We ran r²SCAN on CuMg₂GaSe₄ (I4̄2m) and found that its wavenumber of the highest-lying longitudinal polar phonon is 342 cm-1.
When Hf2ZrGeO8 (I-42m) is calculated with r²SCAN, the wavenumber of the highest-lying longitudinal polar phonon is 795 cm-1.
When HfGeS₃ (Pnma) is calculated with r2SCAN and r2SCAN+rVV10, the wavenumber of the highest-lying longitudinal polar phonon is 346 cm-1.
When layered antiperovskite Li₇O₂Br₃ is calculated with r²SCAN, the wavenumber of the highest-lying longitudinal polar phonon is 615 cm-1.
When BaCrP₂O₇ (P1̄) is calculated with r2SCAN+U and HSE06, the wavenumber of the highest-lying longitudinal polar phonon is 1258 cm-1.
When CsCeS₂ (R3̄m) is calculated with r2SCAN+rVV10 and HSE06, the wavenumber of the highest-lying longitudinal polar phonon is 283 cm-1.
When W₃Te₄Se₂ (P6̄m2) is calculated with r2SCAN and r2SCAN+rVV10, the wavenumber of the highest-lying longitudinal polar phonon is 293 cm-1.
We ran r²SCAN on Cu₂CdGeSe₂S₂ (Fmm2) and found that its wavenumber of the highest-lying longitudinal polar phonon is 356 cm-1.
We ran r²SCAN on YOF (Pnma) and found that its wavenumber of the highest-lying longitudinal polar phonon is 635 cm-1.
When Cr₂SnTeO₈ (Cmmm) is calculated with r2SCAN+U and HSE06, the wavenumber of the highest-lying longitudinal polar phonon is 800 cm-1.
We ran r2SCAN and r2SCAN+rVV10 on C₈H₁₆Au₂N₈Zn (C2/m) and found that its wavenumber of the highest-lying longitudinal polar phonon is 3515 cm-1.
We ran r²SCAN on thortveitite-type Zn₂P₂O₇ and found that its wavenumber of the highest-lying longitudinal polar phonon is 1220 cm-1.
We ran r²SCAN on La₂Bi₄O₉ (C2) and found that its wavenumber of the highest-lying longitudinal polar phonon is 601 cm-1.
We ran r²SCAN on BeGeAsP (I2₁2₁2₁) and found that its wavenumber of the highest-lying longitudinal polar phonon is 581 cm-1.
We ran r2SCAN and HSE06 on Li₂MnSnS₄ (Pna2₁) and found that its wavenumber of the highest-lying longitudinal polar phonon is 421 cm-1.
When TeOF2 (P21) is calculated with r²SCAN, the wavenumber of the highest-lying longitudinal polar phonon is 819 cm-1.